LaTeF in P4/nmm, #129 | r2SCAN shifted to the HSE06 gap with spin–orbit coupling | no(589 nm) 3.18 | index of refraction for c-polarized light (589 nm) 2.91